Simulation summary

- Bi2N2Se3 [P-1, triclinic]: r²SCAN r2SCAN gap without the coupling 1.00 eV
- Cs2GeI2Br2 [I4/mmm, tetragonal]: r²SCAN r2SCAN gap without the coupling 1.01 eV
- Na3Rh3SnO8 [R-3m]: r²SCAN r2SCAN gap without the coupling 1.64 eV
- CsLiCeS3 [P21/m]: r²SCAN r2SCAN gap without the coupling 1.29 eV